{"compound": "Ba2Co4Ge3As", "space_group": "Amm2, no. 38", "method": "r²SCAN", "field gradient Vzz (Co) [×10²¹ V/m²]": 1.69, "field gradient's asymmetry (Co)": 0.62, "quadrupole coupling size (Co) [MHz]": 17.2, "highest NQR line (Co) [MHz]": 3.54, "field gradient Vzz (As) [×10²¹ V/m²]": 3.66, "field gradient's asymmetry (As)": 0.04}